When S(O) (site 1 of 2) in rhombohedral CaNi4O8 (R-3m, rhombohedral) (1/16 substitution) is calculated with optPBE-vdW (remark: doubtful: the moment doesn't fit the electron count, so bands are partly filled on this k-mesh), the net spin moment of the cell is 3.834 μB and the largest spin moment on one atom is 1.379 μB.